Task: estimate the r2SCAN result for trigonal Zr₉C₆As₄ (P3̄m1, #164).
Answer: minimum plasma frequency over all directions 1.44 eV, largest principal value of the plasma frequency tensor 3.98 eV, ω_p (E ∥ a) 3.98 eV, b-axis plasma frequency 3.98 eV, plasma frequency along the c axis 1.44 eV and root mean square Fermi velocity 4.22 10⁵ m/s

Q: What does PBEsol give for Ti7Pd9Sb9 (C2)?
A: The minimum plasma frequency over all directions is 0.73 eV, the largest principal value of the plasma frequency tensor is 1.21 eV, the root mean square Fermi velocity is 1.19 10⁵ m/s, the resistivity scaling figure of merit ρ_0 × λ is 67.4 10⁻¹⁶ Ω m², the ρλ along the best axis is 43.4 10⁻¹⁶ Ω m² and the ρ_0λ along the worst transport axis is 110.5 10⁻¹⁶ Ω m².